We ran r2SCAN meta-GGA on As2 O6 Pd1 in P3̄1m, no. 162 and found that its density is 6.15 g/cm³ and its energy above competing phases is -22 meV/atom.

When Ge2SSeTe2 in Imm2 is calculated with HSE06 hybrid DFT (remark: doubtful: it includes the strain energy of another functional's geometry), the energy of formation is 0.17 eV/atom.

We ran HSE06 with spin–orbit coupling on conduction-band electrons in Br5 Cs1 Sn2 in I4/mcm, no. 140 and found that its highest power factor over relaxation time (with a coefficient of at least 100 microvolt per K, 300 K) is 7.1 ×10¹⁰ W/(m K² s) and its highest power factor over relaxation time (with a coefficient of at least 100 microvolt per K, 600 K) is 15 ×10¹⁰ W/(m K² s).

When the (110) Cd1 K2 Pb1 surface in Cmcm, no. 63 (terminated by K over Pb) is calculated with r2SCAN meta-GGA, the surface energy is 0.28 J/m2.

When Al2SnSe in I-42d is calculated with r2SCAN meta-GGA, the density is 3.88 g/cm³, the energy above competing phases is 126 meV/atom and the cohesive energy is 3.54 eV/atom.

We ran PBEsol+DMFT at 600 K with a fixed double counting on CaSc2Rh3 in P4/mmm and found that its magnetic ions' share of the states at the poorer edge of the gap by DMFT, taken as 0 if there is no gap or a wide band sets it is 0.00 %.

When Cl7 Cs2 K1 Sr2 in I4/mmm, no. 139 is calculated with HSE06 hybrid DFT, the calculated band gap is 6.09 eV.

When R3̄m KPrTe₂ (101̄4) deposited on F4̄3m InP (110) is calculated with r2SCAN+rVV10, the work of separation is 0.399 J/m², the shortest distance across is 2.52 Å and the interface dipole is -0.768 eV.

We ran r2SCAN meta-GGA on Au1 N2 Sc3 in P6₃/mmc, no. 194 and found that its plasma frequency is 3.23 eV, its rms Fermi velocity is 3.72 ×10⁵ m/s, its resistivity times mean free path is 19.7 ×10⁻¹⁶ Ω m², its lowest plasma frequency is 2.31 eV, its highest plasma frequency is 3.60 eV and its resistivity times mean free path along best axis is 17.1 ×10⁻¹⁶ Ω m².

When Ba2 O5 Sb2 in P2₁/c, no. 14 is calculated with r2SCAN shifted to the HSE06 gap, the calculated onset above band gap is 0.06 eV, the onset of direct absorption at 10 per μm is 3.92 eV, the direct absorption at 589 nm is 0.00 per μm and the efficiency of an ideal solar cell 0.5 μm thick by direct absorption is 6.8 %.

When ordered ZnSiSb₀.₅As₁.₅ in C2, no. 5 is calculated with r2SCANh, the energy of formation is -0.22 eV/atom.

When Be1 S5 Se1 Zn5 in P3m1, no. 156 is calculated with HLE17, the mean electron mass is 0.26 m_e.

When conduction-band electrons in Ag1 Al1 Cd2 S4 in I4̄2m, no. 121 is calculated with r2SCAN with spin–orbit coupling, the Seebeck coefficient at 300 K (doping 1e+18 per cm³) is -293 μV/K, the Seebeck coefficient at 300 K (doping 1e+19 per cm³) is -121 μV/K and the Seebeck coefficient at 300 K (doping 1e+20 per cm³) is -32 μV/K.

When a neutral Cu vacancy in γ-TiCu in P4/nmm (Cu-rich) is calculated with r2SCAN meta-GGA, the defect formation energy is 1.34 eV.

We ran r2SCAN meta-GGA on Al1 C4 Ti8 in I4/m, no. 87 and found that its rms displacement along one axis at 298 K (Ti) is 0.062 Å, its rms displacement along one axis at 298 K (Al) is 0.088 Å and its rms displacement along one axis at 298 K (C) is 0.066 Å.

We ran r2SCAN meta-GGA on Au1 Ca1 Ga1 Mg1 in C2/m, no. 12 and found that its quadrupole coupling size (Mg) is 7.20 MHz, its highest NQR line (Mg) is 1.91 MHz, its field gradient Vzz (Ga) is 4.15 ×10²¹ V/m², its field gradient's asymmetry (Ga) is 0.05, its quadrupole coupling size (Ga) is 17.1 MHz and its highest NQR line (Ga) is 8.58 MHz.